With r²SCAN + SOC, we obtain for holes in Li8N2Se (space group I41md) (remark: The holes are so heavy that they may hop rather than move in bands, which the calculation assumes) a S (300 K, doping 1e+18 cm⁻³) of 813 μV K⁻¹, a S (300 K, doping 1e+19 cm⁻³) of 615 μV K⁻¹, a S (300 K, doping 1e+20 cm⁻³) of 416 μV K⁻¹ and a S (300 K, doping 1e+21 cm⁻³) of 219 μV K⁻¹.

With r²SCAN+rVV10, we obtain for glassy Hf0.71Zr0.11Lu0.1Al0.08O1.91 (remark: a learned potential made the glass) a phonon heat capacity Cv(100 K) in the harmonic approximation of 0.124 kJ/(kg K), a phonon heat capacity Cv(150 K) in the harmonic approximation of 0.184 kJ/(kg K), a phonon heat capacity Cv(200 K) in the harmonic approximation of 0.232 kJ/(kg K), a phonon heat capacity Cv(250 K) in the harmonic approximation of 0.267 kJ/(kg K), a phonon heat capacity Cv(300 K) in the harmonic approximation of 0.294 kJ/(kg K) and a phonon heat capacity Cv(400 K) in the harmonic approximation of 0.327 kJ/(kg K).

Calculations on hexagonal K3LuSi2O7 (space group No. 194) with r²SCAN yield an E above hull of 0.0 meV per atom, an E_coh of 5.71 eV per atom and a theoretical density of 3.86 g/cm³.

Calculations on tetragonal CaCrMnP2 (space group No. 119) with PBEsol+SOC yield a total magnetic moment per atom of 0.60 μ_B/atom.

Calculations on CsKNaSb (space group P-3m1) with GGA-PBEsol yield a min. optical phonon freq. at Γ (imag. as negative) of 35.97 cm⁻¹.

With r²SCAN, we obtain for Ca3RuO6 (space group R-3) a total magnetic moment per atom of 0.20 μ_B/atom.

Calculations on LiGe2MoO6 (space group C2/c) with r²SCAN+U shifted to the HSE06 gap yield a zero-frequency electronic refractive index of 1.93, an ion-clamped dielectric constant of 3.72, a refractive index n (λ = 589 nm) of 1.97, a Δn (long-wavelength limit) of 0.030, a birefringence at 589 nm of 0.036 and a νd of 27.

With r²SCAN+rVV10, we obtain for monoclinic Na3LaNp2Se6 (space group No. 12) a μ_La of 0.03 μ_B and a μ_Np of 3.72 μ_B.

With r²SCAN, we obtain for trigonal Li3Y4Mg29 (space group No. 156) a theoretical density of 2.07 g/cm³, an energy relative to the most stable decomposition products of 70 meV per atom, an E_coh of 1.96 eV per atom and a Fermi-level density of states of 0.53 per eV per atom.

With r²SCAN+rVV10, we obtain for orthorhombic Ba2MgZrS5 (space group No. 36) a r.m.s. amplitude of vibration of zirconium parallel to the a axis at 298 K of 0.102 Å, an rms displacement u_rms of Zr along [010] at T = 298 K of 0.090 Å, a u_rms,∥c(Zr, 298 K) of 0.105 Å, a r.m.s. amplitude of vibration of sulfur parallel to the a axis at 298 K of 0.094 Å, an rms displacement u_rms of S along [010] at T = 298 K of 0.098 Å and a u_rms,∥c(S, 298 K) of 0.102 Å.

Calculations on rhombohedral ordered In0.75Al0.25 (space group No. 166) with r²SCAN yield an EFG Vzz (Al) of -0.46 ×10²¹ V/m², an Al quadrupolar asymmetry parameter ηQ of 0.00, a magnitude of CQ(Al) of 1.63 MHz and a highest Al NQR frequency of 0.489 MHz.

With r²SCAN, we obtain for V4BP3 (space group P63/mmc) an atomic volume of 12.4 Å³ per atom.

With r²SCAN, we obtain for orthorhombic KGaH4 (space group No. 62) a conduction-band effective mass of 1.20 m_e.

Calculations on Ge on In's site next to interstitial H in bixbyite In2O3 (space group Ia-3) with HSE yield an Eb (positive means attraction) for Ge_{In}^• + H_{i}^• ⇌ (Ge_{In}–H_{i})^•• of -0.14 eV.

Calculations on ScMnPt6 (space group P4/mmm) with r²SCAN yield a Drude plasma frequency of 5.08 eV, an rms Fermi velocity ⟨v_F²⟩^(1/2) of 4.35 ×10⁵ m/s, an interconnect figure of merit ρλ of 9.21 ×10⁻¹⁶ Ω m², a minimum plasma energy ħω_p of 4.65 eV, a largest principal plasma frequency of 5.28 eV and a product of bulk resistivity and mean free path (ρ0λ) along the optimal axis of 8.78 ×10⁻¹⁶ Ω m².

With r²SCAN+U+rVV10, we obtain for orthorhombic Rb3FeBr5 (space group No. 72) an atomic volume of 34.1 Å³ per atom.

Calculations on In on Ga's site in amorphous Ga2O3 (mean over sites) with r²SCAN (remark: the same calculation in HSE06 failed its lab check; a learned potential made the glass) yield a transition level ε(1+/0) measured from the VBM of -0.04 eV and a transition level ε(0/2-) measured from the VBM of 3.29 eV.

With r²SCAN, we obtain for orthorhombic Y3Mg2Pd2CuAl (space group No. 38) an average net Bader charge per Y atom of 1.59 e, an average net Bader charge per Mg atom of 1.29 e, an average net Bader charge per Pd atom of -2.45 e, an average net Bader charge per Cu atom of -2.67 e and an average net Bader charge per Al atom of 0.21 e.

With r²SCAN, we obtain for SrPuGe (space group P4/nmm) a Drude plasma frequency of 1.72 eV, an rms Fermi velocity ⟨v_F²⟩^(1/2) of 1.88 ×10⁵ m/s, an interconnect figure of merit ρλ of 36.1 ×10⁻¹⁶ Ω m², a minimum plasma energy ħω_p of 1.01 eV, a largest principal plasma frequency of 1.98 eV and a product of bulk resistivity and mean free path (ρ0λ) along the optimal axis of 28.0 ×10⁻¹⁶ Ω m².

Calculations on SrGaB2S3O3 (space group P1) with SevenNet-0 (machine-learned potential) (remark: doubtful: it relaxed to a cell whose proportions differ from the given one's by over 8%) yield a polycrystalline transverse sound velocity of 2.599 km/s and a Debye temperature from elastic wave velocities of 344.0 K.

With r²SCAN+U, we obtain for monoclinic Sr2Cu5F14 (space group No. 15) an E above hull of 18 meV per atom and a theoretical density of 4.87 g/cm³.

With r²SCAN+rVV10, we obtain for cubic GaP(110) on a cubic CuCl(110) substrate (remark: not checked against measurements) a valence band step from CuCl to GaP of -0.57 eV and a conduction band step from CuCl to GaP of 0.32 eV.

With r²SCAN+rVV10, we obtain for Cs2AgBr3 (space group Pnma) an E_f of -1.52 eV per atom.

Calculations on Ca8Ru3N8 (space group C2/m) with r²SCAN yield a Weiss temperature of -86 K.

With r²SCAN, we obtain for triclinic V3W3Cr (space group No. 2) a partial DOS of V 3d states at EF per eV and V atom of 0.84, a partial DOS of W 5d states at EF per eV and W atom of 0.34 and a partial DOS of Cr 3d states at EF per eV and Cr atom of 0.57.

With r²SCAN, we obtain for ullmannite-type BiIrSe a strongest IR peak position of 156 cm⁻¹, an integrated intensity of the strongest infrared absorption band of 218 km/mol, a summed IR intensity ΣI_IR of 523 km/mol and a highest infrared-active longitudinal optical mode frequency of 215 cm⁻¹.

Calculations on electrons in BaAg2TiF8 (space group P2/m) with r²SCAN + SOC (remark: The electrons are so heavy that they may hop rather than move in bands, which the calculation assumes) yield a S (900 K, doping 1e+18 cm⁻³) of -834 μV K⁻¹, a S (900 K, doping 1e+19 cm⁻³) of -636 μV K⁻¹, a S (900 K, doping 1e+20 cm⁻³) of -438 μV K⁻¹ and a S (900 K, doping 1e+21 cm⁻³) of -240 μV K⁻¹.

With r²SCAN+rVV10, we obtain for the Bi(01-12)/single-layer HfS2 contact an unrelaxed work of separation W_sep of 0.344 J/m2, a vertical distance between the monolayer and the surface of 3.45 Å and a work function Φ of the contact of 4.26 eV.

Calculations on rhombohedral Y2LuAlS6 (space group No. 146) with MACE-MPA-0+D3(BJ) (machine-learned potential) yield a min. optical phonon freq. at Γ (imag. as negative) of 86.37 cm⁻¹.

Calculations on Na5Mo2F13 (space group C2/m) with HSE yield a calculated bandgap of 3.97 eV.

With r²SCAN, we obtain for Ra2Mn3Sb2O2 (space group I4/mmm) a DOS at EF with SOC of 0.09 per eV per atom.

Calculations on orthorhombic MnRhPtGa (space group No. 47) with r²SCAN yield an optical dielectric constant (real part, 633 nm) of 0.83 and an imaginary permittivity ε″ at 633 nm of 19.